Computed values

According to PET-MAD-S 1.6 (machine-learned potential), monoclinic Ca2Ir2Al7Cd (P2/m) has a unit cell volume (12 atoms) of 233.7 Å³.

At the r²SCAN level, monoclinic CoPd2NiGe8 (C2) shows a volume of the unit cell of 382.3 Å³ and a number of atoms in the cell of 24.

At the HSE level, monoclinic Ca4Al3GaO10 (C2/m) shows a cell volume V of 420.3 Å³ and a number of formula units Z of 2.

According to r2SCAN+rVV10, Cd3Sn2TeI6Br2 (P-3m1) has a unit cell volume of 485.8 Å³ and a number of atoms in the cell of 14.

According to PET-OMat-S+D3(BJ) (machine-learned potential), cubic Xe (Fm-3m) has a cell volume (4 atoms) of 251.1 Å³ and a volume per atom of 62.77 Å³.

At the SevenNet-0 (machine-learned potential) level, rhombohedral Pb2ZrTiO6 (R3m) shows a unit-cell volume (hexagonal axes, 30 atoms) of 419.9 Å³.

At the SevenNet-0 (machine-learned potential) level, YTaN2F2 (P-4m2) shows a unit cell volume of 73.39 Å³, a number of atoms in the cell of 6 and a volume per atom of 12.23 Å³.

At the r²SCAN level, V4SeS3 (P63/mmc) shows a unit cell volume of 263.7 Å³, a number of formula units Z of 2 and a volume per atom of 16.48 Å³.

At the GGA-PBE level, monoclinic Ge3N2P2 (Pm) shows a unit cell volume (14 atoms) of 230.4 Å³ and a volume per atom of 16.46 Å³.

According to HSE, Cs2CeCl6 (P-3m1) has a unit cell volume of 309.2 Å³, a number of atoms in the cell of 9 and a volume per atom of 34.35 Å³.

At the MACE-MPA-0 (machine-learned potential) level, monoclinic ScLu2AlO6 (C2/m) shows a unit cell volume (20 atoms) of 225.8 Å³ and a volume per atom of 11.29 Å³.

According to GGA-PBEsol, tetragonal IrCuGa2 (P4/mmm) has a unit cell volume (Z = 1) of 53.80 Å³ and a volume per atom of 13.45 Å³.